{"compound": "orthorhombic MnGaSn2S5", "space_group": "Cmc21", "method": "r²SCAN+rVV10", "energy above hull [meV/atom]": 59, "cohesive energy [eV/atom]": 3.88, "states at Fermi level [per eV per atom]": 0.06, "unenhanced Sommerfeld coefficient [mJ/(mol K²)]": 1.26, "density [g/cm³]": 4.43, "formation energy with spin-orbit coupling [eV/atom]": -0.676}
{"compound": "orthorhombic MnPd5Zn6", "space_group": "Immm", "method": "DFT-r2SCAN", "energy above hull [meV/atom]": 7, "cohesive energy [eV/atom]": 3.22, "states at Fermi level [per eV per atom]": 0.26, "unenhanced Sommerfeld coefficient [mJ/(mol K²)]": 7.3, "density [g/cm³]": 9.65}
{"compound": "rhombohedral Sc4Ni2RuIn", "space_group": "R-3m", "method": "DFT-r2SCAN", "energy above hull [meV/atom]": 72, "cohesive energy [eV/atom]": 4.75, "states at Fermi level [per eV per atom]": 0.45, "unenhanced Sommerfeld coefficient [mJ/(mol K²)]": 8.48, "density [g/cm³]": 6.05}
{"compound": "tetragonal Y4GeAs2", "space_group": "I-42d", "method": "DFT-r2SCAN", "energy above hull [meV/atom]": 85, "cohesive energy [eV/atom]": 5.03, "states at Fermi level [per eV per atom]": 0.55, "unenhanced Sommerfeld coefficient [mJ/(mol K²)]": 9.03, "density [g/cm³]": 5.70}
{"compound": "tetragonal LaFeSiN", "space_group": "P4/nmm", "method": "DFT-r2SCAN", "energy above hull [meV/atom]": 0.0, "cohesive energy [eV/atom]": 5.54, "states at Fermi level [per eV per atom]": 0.26, "unenhanced Sommerfeld coefficient [mJ/(mol K²)]": 2.48, "density [g/cm³]": 6.32}
{"compound": "CoNi5Rh2", "space_group": "I4/mmm", "method": "DFT-r2SCAN", "energy above hull [meV/atom]": 36, "cohesive energy [eV/atom]": 4.83, "states at Fermi level [per eV per atom]": 0.98, "unenhanced Sommerfeld coefficient [mJ/(mol K²)]": 18.56, "density [g/cm³]": 10.02}
{"compound": "orthorhombic Sc6Mn2Zn", "space_group": "Immm", "method": "DFT-r2SCAN", "energy above hull [meV/atom]": 77, "cohesive energy [eV/atom]": 3.63, "states at Fermi level [per eV per atom]": 0.91, "unenhanced Sommerfeld coefficient [mJ/(mol K²)]": 19.26, "density [g/cm³]": 3.91}
{"compound": "PuHfH4", "space_group": "P4/mmm", "method": "DFT-r2SCAN", "energy above hull [meV/atom]": 21, "cohesive energy [eV/atom]": 3.72, "states at Fermi level [per eV per atom]": 0.25, "unenhanced Sommerfeld coefficient [mJ/(mol K²)]": 3.54, "density [g/cm³]": 11.42, "formation energy with spin-orbit coupling [eV/atom]": -0.560}
{"compound": "cubic ZrIn6", "space_group": "Fm-3m", "method": "DFT-r2SCAN", "energy above hull [meV/atom]": 52, "cohesive energy [eV/atom]": 3.04, "states at Fermi level [per eV per atom]": 0.49, "unenhanced Sommerfeld coefficient [mJ/(mol K²)]": 8.12, "density [g/cm³]": 7.40}
{"compound": "tetragonal ZrTiRh4Zn2", "space_group": "P4/mmm", "method": "DFT-r2SCAN", "energy above hull [meV/atom]": 7, "cohesive energy [eV/atom]": 5.23, "states at Fermi level [per eV per atom]": 0.16, "unenhanced Sommerfeld coefficient [mJ/(mol K²)]": 2.96, "density [g/cm³]": 9.71}
{"compound": "BaAg3Zn2", "space_group": "Cmcm", "method": "DFT-r2SCAN", "energy above hull [meV/atom]": 0.0, "cohesive energy [eV/atom]": 2.49, "states at Fermi level [per eV per atom]": 0.42, "unenhanced Sommerfeld coefficient [mJ/(mol K²)]": 6.00, "density [g/cm³]": 7.48}
{"compound": "Ba3Pd4Ge2", "space_group": "C2/m", "method": "DFT-r2SCAN", "energy above hull [meV/atom]": 95, "cohesive energy [eV/atom]": 4.03, "states at Fermi level [per eV per atom]": 0.61, "unenhanced Sommerfeld coefficient [mJ/(mol K²)]": 12.96, "density [g/cm³]": 7.23}
{"compound": "K3Hg4", "space_group": "Immm", "method": "DFT-r2SCAN", "energy above hull [meV/atom]": 14, "cohesive energy [eV/atom]": 0.90, "states at Fermi level [per eV per atom]": 0.50, "unenhanced Sommerfeld coefficient [mJ/(mol K²)]": 8.33, "density [g/cm³]": 5.97, "formation energy with spin-orbit coupling [eV/atom]": -0.291}
{"compound": "orthorhombic Ba2Pd", "space_group": "Pnma", "method": "DFT-r2SCAN", "energy above hull [meV/atom]": 81, "cohesive energy [eV/atom]": 3.10, "states at Fermi level [per eV per atom]": 0.77, "unenhanced Sommerfeld coefficient [mJ/(mol K²)]": 5.43, "density [g/cm³]": 5.56}
{"compound": "orthorhombic In3Ga11", "space_group": "Immm", "method": "DFT-r2SCAN", "energy above hull [meV/atom]": 95, "cohesive energy [eV/atom]": 2.65, "states at Fermi level [per eV per atom]": 0.39, "unenhanced Sommerfeld coefficient [mJ/(mol K²)]": 12.7, "density [g/cm³]": 6.55}
{"compound": "orthorhombic Sr4RhCu3", "space_group": "Pmm2", "method": "DFT-r2SCAN", "energy above hull [meV/atom]": 43, "cohesive energy [eV/atom]": 3.14, "states at Fermi level [per eV per atom]": 0.57, "unenhanced Sommerfeld coefficient [mJ/(mol K²)]": 10.72, "density [g/cm³]": 4.85}
{"compound": "orthorhombic MgCuAl", "space_group": "Imma", "method": "DFT-r2SCAN", "energy above hull [meV/atom]": 9, "cohesive energy [eV/atom]": 3.27, "states at Fermi level [per eV per atom]": 0.20, "unenhanced Sommerfeld coefficient [mJ/(mol K²)]": 1.38, "density [g/cm³]": 4.09}
{"compound": "monoclinic HgIn2Te2", "space_group": "P21/m", "method": "r²SCAN+rVV10", "energy above hull [meV/atom]": 86, "cohesive energy [eV/atom]": 2.47, "states at Fermi level [per eV per atom]": 0.35, "unenhanced Sommerfeld coefficient [mJ/(mol K²)]": 4.10, "density [g/cm³]": 7.55, "formation energy with spin-orbit coupling [eV/atom]": -0.260}
{"compound": "cubic In3Se4", "space_group": "P-43m", "method": "r²SCAN+rVV10", "energy above hull [meV/atom]": 99, "cohesive energy [eV/atom]": 3.25, "states at Fermi level [per eV per atom]": 0.33, "unenhanced Sommerfeld coefficient [mJ/(mol K²)]": 5.39, "density [g/cm³]": 5.15}
{"compound": "LaMgRh4", "space_group": "F-43m", "method": "DFT-r2SCAN", "energy above hull [meV/atom]": 66, "cohesive energy [eV/atom]": 5.03, "states at Fermi level [per eV per atom]": 0.80, "unenhanced Sommerfeld coefficient [mJ/(mol K²)]": 11.28, "density [g/cm³]": 9.06}
{"compound": "ZrPd12Sn3", "space_group": "P4/mmm", "method": "DFT-r2SCAN", "energy above hull [meV/atom]": 0.0, "cohesive energy [eV/atom]": 4.63, "states at Fermi level [per eV per atom]": 0.24, "unenhanced Sommerfeld coefficient [mJ/(mol K²)]": 9.1, "density [g/cm³]": 11.18, "formation energy with spin-orbit coupling [eV/atom]": -0.587}
{"compound": "YPtSn2", "space_group": "P4/nmm", "method": "DFT-r2SCAN", "energy above hull [meV/atom]": 85, "cohesive energy [eV/atom]": 4.88, "states at Fermi level [per eV per atom]": 0.29, "unenhanced Sommerfeld coefficient [mJ/(mol K²)]": 2.72, "density [g/cm³]": 9.23, "formation energy with spin-orbit coupling [eV/atom]": -0.786}
{"compound": "cubic CuTi4S8", "space_group": "F-43m", "method": "DFT-r2SCAN", "energy above hull [meV/atom]": 0.0, "cohesive energy [eV/atom]": 4.99, "states at Fermi level [per eV per atom]": 0.44, "unenhanced Sommerfeld coefficient [mJ/(mol K²)]": 13.5, "density [g/cm³]": 3.48}
{"compound": "hexagonal Y5ScIn3", "space_group": "P-62m", "method": "DFT-r2SCAN", "energy above hull [meV/atom]": 11, "cohesive energy [eV/atom]": 4.02, "states at Fermi level [per eV per atom]": 0.49, "unenhanced Sommerfeld coefficient [mJ/(mol K²)]": 10.44, "density [g/cm³]": 5.57}
{"compound": "orthorhombic Y2Au3Ga5", "space_group": "Cmc21", "method": "DFT-r2SCAN", "energy above hull [meV/atom]": 0.0, "cohesive energy [eV/atom]": 3.93, "states at Fermi level [per eV per atom]": 0.29, "unenhanced Sommerfeld coefficient [mJ/(mol K²)]": 6.9, "density [g/cm³]": 9.78, "formation energy with spin-orbit coupling [eV/atom]": -0.681}
{"compound": "tetragonal Ag4Zn3", "space_group": "I4/mmm", "method": "DFT-r2SCAN", "energy above hull [meV/atom]": 19, "cohesive energy [eV/atom]": 2.30, "states at Fermi level [per eV per atom]": 0.26, "unenhanced Sommerfeld coefficient [mJ/(mol K²)]": 4.27, "density [g/cm³]": 9.39}
{"compound": "Y2Pt2Sn", "space_group": "C2/c", "method": "DFT-r2SCAN", "energy above hull [meV/atom]": 69, "cohesive energy [eV/atom]": 5.75, "states at Fermi level [per eV per atom]": 0.54, "unenhanced Sommerfeld coefficient [mJ/(mol K²)]": 6.40, "density [g/cm³]": 10.44, "formation energy with spin-orbit coupling [eV/atom]": -1.161}
{"compound": "Co2FeSe4", "space_group": "C2/m", "method": "DFT-r2SCAN", "energy above hull [meV/atom]": 64, "cohesive energy [eV/atom]": 3.76, "states at Fermi level [per eV per atom]": 0.27, "unenhanced Sommerfeld coefficient [mJ/(mol K²)]": 4.41, "density [g/cm³]": 6.67}
{"compound": "Sc5PdZn4", "space_group": "P4/mmm", "method": "DFT-r2SCAN", "energy above hull [meV/atom]": 0.0, "cohesive energy [eV/atom]": 3.52, "states at Fermi level [per eV per atom]": 0.69, "unenhanced Sommerfeld coefficient [mJ/(mol K²)]": 16.3, "density [g/cm³]": 5.36}
{"compound": "rhombohedral Ca3Ag2Al7", "space_group": "R-3m", "method": "DFT-r2SCAN", "energy above hull [meV/atom]": 0.0, "cohesive energy [eV/atom]": 3.43, "states at Fermi level [per eV per atom]": 0.38, "unenhanced Sommerfeld coefficient [mJ/(mol K²)]": 10.8, "density [g/cm³]": 3.60}
{"compound": "monoclinic La8Co3Pt2", "space_group": "C2/m", "method": "DFT-r2SCAN", "energy above hull [meV/atom]": 139, "cohesive energy [eV/atom]": 4.71, "states at Fermi level [per eV per atom]": 0.70, "unenhanced Sommerfeld coefficient [mJ/(mol K²)]": 21.6, "density [g/cm³]": 7.13, "formation energy with spin-orbit coupling [eV/atom]": -0.313}
{"compound": "trigonal HfTi3Al2", "space_group": "P-3m1", "method": "DFT-r2SCAN", "energy above hull [meV/atom]": 31, "cohesive energy [eV/atom]": 4.94, "states at Fermi level [per eV per atom]": 0.95, "unenhanced Sommerfeld coefficient [mJ/(mol K²)]": 13.50, "density [g/cm³]": 6.02, "formation energy with spin-orbit coupling [eV/atom]": -0.340}